DFT results

r2SCAN-L run on BaLa₂ZnO₅ [I4/mcm], element: Ba finished: change of ¹³⁷Ba's mean shielding with volume = 11.2 ppm per %, largest span of ¹³⁷Ba's shielding = 61 ppm